Calculated properties

- Hf3NiCu2Zn3 (P-62m): DFT (r2SCAN) n(Zn 3d) per atom summed over filled states 9.9, occupied Zn 3d band centre relative to EF -7.20 eV
- Li6Ni5O10 (P-1): r2SCAN+U n(Ni 3d) per atom summed over filled states 8.1, occupied Ni 3d band centre relative to EF -3.45 eV, n(O 2p) per atom summed over filled states 5.2, occupied O 2p band centre relative to EF -3.27 eV
- PbTiO3 (P21/m): r2SCAN+rVV10 n(Pb 6s) per atom summed over filled states 1.7, centre of gravity of the occupied Pb 6s states with respect to the top of the valence band -5.63 eV, n(Pb 6p) per atom summed over filled states 1.0, centre of gravity of the occupied Pb 6p states with respect to the top of the valence band -3.08 eV, n(Ti 3d) per atom summed over filled states 2.0, centre of gravity of the occupied Ti 3d states with respect to the top of the valence band -3.20 eV
- ScHf2AuN (P4/mmm): DFT (r2SCAN) n(N 2p) per atom summed over filled states 4.1, occupied N 2p band centre relative to EF -5.40 eV
- La2MgRh2 (P4/mbm): DFT (r2SCAN) n(La 5d) per atom summed over filled states 2.3, occupied La 5d band centre relative to EF -2.17 eV, n(La 4f) per atom summed over filled states 0.2, occupied La 4f band centre relative to EF -1.59 eV, n(Rh 4d) per atom summed over filled states 8.5, occupied Rh 4d band centre relative to EF -2.04 eV
- Ca2PbNpO6 (R3): r2SCAN+U n(Pb 6s) per atom summed over filled states 1.8, centre of gravity of the occupied Pb 6s states with respect to the top of the valence band -5.76 eV, n(Pb 6p) per atom summed over filled states 0.9, centre of gravity of the occupied Pb 6p states with respect to the top of the valence band -3.30 eV, n(Np 6d) per atom summed over filled states 1.7, centre of gravity of the occupied Np 6d states with respect to the top of the valence band -3.55 eV
- Ca3La3Ni4 (Amm2): DFT (r2SCAN) n(La 5d) per atom summed over filled states 2.5, occupied La 5d band centre relative to EF -1.77 eV, n(La 4f) per atom summed over filled states 0.2, occupied La 4f band centre relative to EF -1.41 eV, n(Ni 3d) per atom summed over filled states 9.0, occupied Ni 3d band centre relative to EF -1.62 eV
- Tb16B4Br23 (C2/m): r2SCAN+rVV10 n(Tb 5d) per atom summed over filled states 1.9, occupied Tb 5d band centre relative to EF -3.26 eV, n(B 2p) per atom summed over filled states 2.6, occupied B 2p band centre relative to EF -1.43 eV, n(Br 4p) per atom summed over filled states 5.3, occupied Br 4p band centre relative to EF -5.14 eV
- Hf3Pd7 (C2/m): DFT (r2SCAN) n(Hf 5d) per atom summed over filled states 2.8, occupied Hf 5d band centre relative to EF -3.52 eV, n(Pd 4d) per atom summed over filled states 9.2, occupied Pd 4d band centre relative to EF -3.97 eV
- MgAu5Zn6 (Immm): DFT (r2SCAN) n(Au 5d) per atom summed over filled states 9.8, occupied Au 5d band centre relative to EF -5.27 eV, n(Zn 3d) per atom summed over filled states 10, occupied Zn 3d band centre relative to EF -7.97 eV
- Ba4MnRuO8 (Cmmm): r2SCAN+U n(Ba 5p) per atom summed over filled states 5.9, centre of gravity of the occupied Ba 5p states with respect to the top of the valence band -11.66 eV, n(Mn 3d) per atom summed over filled states 4.9, centre of gravity of the occupied Mn 3d states with respect to the top of the valence band -3.78 eV, n(Ru 4d) per atom summed over filled states 5.6, centre of gravity of the occupied Ru 4d states with respect to the top of the valence band -4.55 eV
- Ag8ZnAl4 (C2/m): DFT (r2SCAN) n(Ag 4d) per atom summed over filled states 9.8, occupied Ag 4d band centre relative to EF -5.62 eV, n(Zn 3d) per atom summed over filled states 10, occupied Zn 3d band centre relative to EF -7.95 eV, n(Al 3p) per atom summed over filled states 2.7, occupied Al 3p band centre relative to EF -3.76 eV
- HfZrCo2Zn (Imm2): DFT (r2SCAN) n(Zn 3d) per atom summed over filled states 9.9, occupied Zn 3d band centre relative to EF -7.39 eV
- SrZn2Sn2 (I4/mmm): DFT (r2SCAN) n(Zn 3d) per atom summed over filled states 10, occupied Zn 3d band centre relative to EF -7.72 eV, n(Sn 5s) per atom summed over filled states 1.7, occupied Sn 5s band centre relative to EF -7.32 eV, n(Sn 5p) per atom summed over filled states 3.4, occupied Sn 5p band centre relative to EF -3.05 eV
- SrVGe3 (P63/mmc): DFT (r2SCAN) n(V 3d) per atom summed over filled states 4.0, occupied V 3d band centre relative to EF -1.71 eV, n(Ge 4s) per atom summed over filled states 1.5, occupied Ge 4s band centre relative to EF -8.53 eV, n(Ge 4p) per atom summed over filled states 3.0, occupied Ge 4p band centre relative to EF -2.73 eV
- ErNiGe3 (Cmmm): DFT (r2SCAN) n(Ge 4p) per atom summed over filled states 2.8, occupied Ge 4p band centre relative to EF -3.87 eV